First-principles data

Within HSEsol, CdPd2Zn [Fm-3m, cubic] is found to have a density of states N(E) averaged over approximately EF ± 0.2 eV of 0.324 states/eV per atom, an avg. Fermi velocity vF of 9.806 10⁵ m/s, a C11 of 128.8 GPa, a C12 of 155.0 GPa and a C44 of 61.61 GPa. Within HSE06, F vacancy in YOF [Pnma] (remark: further charges may be stable) is found to have a (0/+) charge transition level above the VBM of 4.52 eV, a (0/+) charge transition level below the CBM of 2.14 eV, a (-/0) charge transition level above the VBM of 5.27 eV and a (-/0) charge transition level below the CBM of 1.39 eV. Within r2SCAN, K2RuO2F4 [C2/m, monoclinic] is found to have a splitting of the top two valence bands of 1.48 eV. Within r2SCAN, La2NiSi3 [P6/mmm] is found to have a mean imaginary dielectric constant ε₂ due to interband transitions at wavelengths of 800 to 2500 nm of 20. CaHfSi2O7 [C2, monoclinic] was studied in r2SCAN, where its C46 equals 23.7 GPa. Within r2SCAN, the TlSnS3(001) surface [P-1, triclinic] is found to have a surface energy per unit area of 0.23 J/m2. VFe3 [Pm-3m, cubic] was studied in r2SCAN (remark: doubtful), where its net magnetic moment μ equals 1.19 μ_B/atom. V5Mn6Al [Immm, orthorhombic] was studied in r2SCAN, where its ρλ along the worst axis equals 21.1 ×10⁻¹⁶ Ω m² and its spin polarization of the current equals 89 %.